Simulation summary

vanadium monoxide (VO) [P6₃/mmc] by r²SCAN+U -> lead of parallel spins over the best other order -508 meV per magnetic atom